DFT results

compound & symmetry & system & method & result \\
\hline
Ru1 Si1 V1 & P6$_3$/mmc & - & HSE & average DOS within approximately ±0.2 eV of the Fermi level 0.529 states/eV per atom \\
Al2 Co1 Pt3 & P4mm & lattice fixed to that of CoNi$_3$Al$_2$ & optB88-vdW & average DOS within approximately ±0.2 eV of the Fermi level 0.667 states/eV per atom \\
Ir1 Ni1 & P4/mmm & lattice fixed to that of IrRh & HSE & average DOS within approximately ±0.2 eV of the Fermi level 0.647 states/eV per atom; spin polarization around the Fermi energy -46.22 %; largest single-site spin moment (m$_{max}$) 1.190 μB \\
La1 Y4 & I4/m & - & r²SCAN & average DOS within approximately ±0.2 eV of the Fermi level 1.627 states/eV per atom; shear modulus (VRH average) 16.78 GPa; VRH Young's modulus 43.47 GPa; ΔE relative to R$\bar{3}$m 9.75 meV atom⁻¹; Poisson's ratio (Hill) 0.295; longitudinal wave velocity of the polycrystalline aggregate 3.465 km/s \\